When Ca4Mg4Fe3H22 [P-43m, #215] is calculated with r2SCAN, the CV at 50 K is 53 J/(mol K), the CV at 100 K is 158 J/(mol K), the CV at 200 K is 287 J/(mol K), the CV at 298 K is 380 J/(mol K), the CV at 600 K is 587 J/(mol K) and the CV at 1000 K is 710 J/(mol K). We ran r²SCAN+rVV10 on TlScTe2 [R-3m, #166] and found that its CV at 50 K is 56.0 J/(mol K), its CV at 100 K is 82.0 J/(mol K), its CV at 200 K is 94.4 J/(mol K), its CV at 298 K is 97.2 J/(mol K), its CV at 600 K is 99.2 J/(mol K) and its CV at 1000 K is 99.6 J/(mol K). We ran r2SCAN on NiFeS4 [P21/c, #14] and found that its CV at 50 K is 10.2 J/(mol K), its CV at 100 K is 49.8 J/(mol K), its CV at 200 K is 105.6 J/(mol K), its CV at 298 K is 127.2 J/(mol K), its CV at 600 K is 143.4 J/(mol K) and its CV at 1000 K is 147.6 J/(mol K). We ran r2SCAN on CuV3O8 [P-1, #2] and found that its CV at 50 K is 29 J/(mol K), its CV at 100 K is 88 J/(mol K), its CV at 200 K is 174 J/(mol K), its CV at 298 K is 220 J/(mol K), its CV at 600 K is 272 J/(mol K) and its CV at 1000 K is 289 J/(mol K).